Simulation summary

LaC8 [Fddd] / r2SCAN meta-GGA / unit cell volume (72 atoms): 799.9 Å³
tetragonal HfCo2Ga [No. 131] / GGA-PBEsol / unit cell volume (16 atoms): 212.1 Å³